{"formula": "Ag5SiS4", "sg": "Pmmn", "xc": "DFT (r2SCAN)", "reflectivity at 450 nm [%]": 24, "reflectivity at 550 nm [%]": 20, "reflectivity at 633 nm [%]": 23, "reflectivity at 650 nm [%]": 24}
{"formula": "FrAmCl6", "sg": "R-3m", "xc": "r2SCAN+rVV10", "in-plane (ab) electron effective mass [m_e]": 3.7, "m_e*[001] [m_e]": 1.8}
{"formula": "amorphous Sb34As13Se53", "xc": "r2SCAN+rVV10", "remark": "a learned potential made the glass; this method failed its lab check; its conductivities tend to be low", "Allen–Feldman κ at 100 K [W/m·K]": 0.149, "Allen–Feldman κ at 150 K [W/m·K]": 0.159, "Allen–Feldman κ at 200 K [W/m·K]": 0.163, "Allen–Feldman κ at 250 K [W/m·K]": 0.165, "Allen–Feldman κ at 400 K [W/m·K]": 0.168, "Allen–Feldman κ at 500 K [W/m·K]": 0.168}
{"formula": "TaNbCo3Cu", "sg": "R3m", "case": "+3% biaxial strain in the (0001) plane, other dimensions held", "xc": "PET-OMat-S (machine-learned potential)", "minimum optical phonon frequency ω_min at the Γ point (imaginary modes negative) [1/cm]": -47.49}
{"formula": "BaGa2O4", "sg": "Cmc21", "case": "electrons", "xc": "r2SCAN + SOC", "(S²σ/τ)_max at T = 300 K [×10¹⁰ W/(m K² s)]": 2.5, "(S²σ/τ)_max at T = 600 K [×10¹⁰ W/(m K² s)]": 7.0, "(S²σ/τ)_max at T = 900 K [×10¹⁰ W/(m K² s)]": 13}
{"formula": "TiIrO4", "sg": "Cmmm", "xc": "DFT (r2SCAN)", "volume per atom [Å^3/atom]": 10.6}
{"formula": "BaAl4O7", "sg": "Pmn21", "case": "at 600 K", "xc": "DFT (r2SCAN)", "median free path ℓ of the phonons that carry heat [nm]": 1.3, "median v_g of heat-carrying phonons [km s⁻¹]": 2.1, "median lifetime of heat-carrying phonons [ps]": 0.67}
{"formula": "ordered Sr0.5Ca0.5F2", "sg": "R-3m", "case": "electrons as charge carriers", "xc": "r2SCAN + SOC", "S (900 K, doping 1e+18 cm⁻³) [μV K⁻¹]": -558, "S (900 K, doping 1e+19 cm⁻³) [μV K⁻¹]": -361, "S (900 K, doping 1e+20 cm⁻³) [μV K⁻¹]": -175}
{"formula": "half-Heusler MgNiSb", "sg": "F-43m", "xc": "r2SCAN+rVV10", "ρ [g/cm^3]": 6.26, "energy relative to the most stable decomposition products [meV per atom]": -49, "cohesive energy per atom [eV per atom]": 3.61, "DOS at E_F [per eV per atom]": 0.47}
{"formula": "Tl3ThF7", "sg": "Cmcm", "xc": "r2SCAN shifted to the HSE06 gap", "direct optical absorption onset E_onset at 1 μm⁻¹ [eV]": 4.08, "calculated absorption threshold measured from the band-gap energy [eV]": 0.01, "direct optical absorption onset E_onset at 10 μm⁻¹ [eV]": 4.24, "direct-transition absorption coefficient α(589 nm) [per μm]": 0.00, "theoretical maximum power conversion efficiency of a 0.5 μm thick solar cell from direct absorption [%]": 0.0}
{"formula": "Ti2VSn", "sg": "P4/mmm", "xc": "PET-OMat-S (machine-learned potential)", "single-crystal elastic constant C44 [GPa]": 63.56, "ν_VRH": 0.313, "longitudinal wave speed c_L in a polycrystal [km s⁻¹]": 5.311, "aggregate shear-wave velocity V_S [km s⁻¹]": 2.772, "θ_D from the mean sound velocity [K]": 357.9}
{"formula": "NbF4", "sg": "I4/mmm", "case": "(001) surface", "xc": "r2SCAN+rVV10", "surface ionization potential (IP) [eV]": 6.16}